Calculated properties

HISS gives BiMnNi6 [Fm-3m] (1/1 superlattice) a magnetization M of 0.80 μB/atom.
r2SCAN gives InNbO4 [C2/m] a Pugh's ratio B/G of 3.57, a longitudinal sound velocity of 6.57 km/s, a shear sound velocity of 2.97 km/s, a vm of 3.34 km/s, a Debye temp. of 410 K and an amorphous limit of the lattice thermal conductivity of 1.2 W/m-K.
r2SCAN predicts that Ca3Rh2Sb3 [Cmcm] has a N(EF) of 0.44 per eV per atom.
r2SCAN gives LiO4RhZr [Imma] a VB1–VB2 splitting of 0.05 eV.
r2SCAN gives a (10-11)-oriented surface of C4NZr5 [R-3m] (N-terminated, with Zr beneath) a work function Φ of 3.83 eV.
HSE06 gives Sr(Si) in a-Si42.86N57.14 (at.%) (remark: this method missed its lab check in oxides; a learned potential made the glass; only 2 of 6 sites gave a value) a trap level σ over sites (vertical transition -2 → -1, energies from Ev) of 0.11 eV.
r2SCAN predicts that magnesium iodate (Mg(IO3)2) [P21] has an energy above the hull (EAH) of 0.0 meV per atom, an energy of cohesion of 3.34 eV atom⁻¹, a volumetric mass density of 4.62 g/cc and a heat of formation with spin-orbit effects included of -0.964 eV atom⁻¹.
r2SCAN gives INpO5 [Pna21] an effective mass of electrons of 22.00 m_e.